## NaCl-type NdTe
r2SCAN+rVV10 results
S_vib(50 K): 18.8 J/(mol K)
S_vib(100 K): 43.2 J/(mol K)
S_vib(200 K): 74.4 J/(mol K)
S_vib(298 K): 93.6 J/(mol K)
S_vib(600 K): 128.0 J/(mol K)
S_vib(1000 K): 153.4 J/(mol K)
expt.: standard entropy 23.3 cal/(mol K) (298 K)

## Pd3Si (Pnma)
r²SCAN results
S_vib(50 K): 14.0 J/(mol K)
S_vib(100 K): 45.6 J/(mol K)
S_vib(200 K): 96.8 J/(mol K)
S_vib(298 K): 132.4 J/(mol K)
S_vib(600 K): 199.6 J/(mol K)
S_vib(1000 K): 249.6 J/(mol K)